We ran r2SCAN on Fe2CrGa (space group F-43m) and found that its imaginary part of the dielectric constant due to interband transitions at 3 eV is 15 and its imaginary part of the dielectric constant due to interband transitions at 5 eV is 6.0.
We ran r2SCAN on BaMgCuGa (space group R3m, #160) and found that its imaginary part of the dielectric constant due to interband transitions at 3 eV is 10 and its imaginary part of the dielectric constant due to interband transitions at 5 eV is 4.4.
When SbSe2 (space group Cmcm, #63) is calculated with r²SCAN+rVV10, the imaginary part of the dielectric constant due to interband transitions at 3 eV is 21 and the imaginary part of the dielectric constant due to interband transitions at 5 eV is 4.7.
When CaRh6Ge4 (space group P-6m2, #187) is calculated with r2SCAN, the imaginary part of the dielectric constant due to interband transitions at 0.5 eV is 41, the imaginary part of the dielectric constant due to interband transitions at 0.75 eV is 41, the imaginary part of the dielectric constant due to interband transitions at 1 eV is 40, the imaginary part of the dielectric constant due to interband transitions at 1.25 eV is 31, the imaginary part of the dielectric constant due to interband transitions at 1.5 eV is 25 and the imaginary part of the dielectric constant due to interband transitions at 2 eV is 22.
We ran r2SCAN on ZrIr (space group P21/m, #11) and found that its imaginary part of the dielectric constant due to interband transitions at 0.5 eV is 29, its imaginary part of the dielectric constant due to interband transitions at 0.75 eV is 41, its imaginary part of the dielectric constant due to interband transitions at 1 eV is 40, its imaginary part of the dielectric constant due to interband transitions at 1.25 eV is 28, its imaginary part of the dielectric constant due to interband transitions at 1.5 eV is 24 and its imaginary part of the dielectric constant due to interband transitions at 2 eV is 22.
We ran r2SCAN on La2Pd6Sn (space group P-3m1, #164) and found that its imaginary part of the dielectric constant due to interband transitions at 3 eV is 13 and its imaginary part of the dielectric constant due to interband transitions at 5 eV is 7.9.
When ErPd3S4 (space group Pm-3n) is calculated with r2SCAN, the imaginary part of the dielectric constant due to interband transitions at 3 eV is 9.8 and the imaginary part of the dielectric constant due to interband transitions at 5 eV is 7.7.
When Sc3Zr3FeSb2 (space group P-62m, #189) is calculated with r2SCAN, the imaginary part of the dielectric constant due to interband transitions at 0.5 eV is 54, the imaginary part of the dielectric constant due to interband transitions at 0.75 eV is 43, the imaginary part of the dielectric constant due to interband transitions at 1 eV is 38, the imaginary part of the dielectric constant due to interband transitions at 1.25 eV is 26, the imaginary part of the dielectric constant due to interband transitions at 1.5 eV is 24 and the imaginary part of the dielectric constant due to interband transitions at 2 eV is 18.
We ran r2SCAN on LaPtCu2 (space group R3m, #160) and found that its imaginary part of the dielectric constant due to interband transitions at 0.5 eV is 85, its imaginary part of the dielectric constant due to interband transitions at 0.75 eV is 61, its imaginary part of the dielectric constant due to interband transitions at 1 eV is 32, its imaginary part of the dielectric constant due to interband transitions at 1.25 eV is 22, its imaginary part of the dielectric constant due to interband transitions at 1.5 eV is 21 and its imaginary part of the dielectric constant due to interband transitions at 2 eV is 18.
When ZrTaGa2 (space group Pnma, #62) is calculated with r2SCAN, the imaginary part of the dielectric constant due to interband transitions at 0.5 eV is 49, the imaginary part of the dielectric constant due to interband transitions at 0.75 eV is 41, the imaginary part of the dielectric constant due to interband transitions at 1 eV is 31, the imaginary part of the dielectric constant due to interband transitions at 1.25 eV is 26, the imaginary part of the dielectric constant due to interband transitions at 1.5 eV is 25 and the imaginary part of the dielectric constant due to interband transitions at 2 eV is 21.
When Sr6In5Al (space group Cmmm, #65) is calculated with r2SCAN, the imaginary part of the dielectric constant due to interband transitions at 3 eV is 5.0 and the imaginary part of the dielectric constant due to interband transitions at 5 eV is 4.8.
When La3Cu3Zn (space group Cmcm, #63) is calculated with r2SCAN, the imaginary part of the dielectric constant due to interband transitions at 3 eV is 7.3 and the imaginary part of the dielectric constant due to interband transitions at 5 eV is 5.9.